First-principles data

Ti2B in I4/mcm; DFT (r2SCAN); V/N: 12.6 Å3/atom
C16H16N4O in P-1; r2SCAN+rVV10; V/N: 8.7 Å3/atom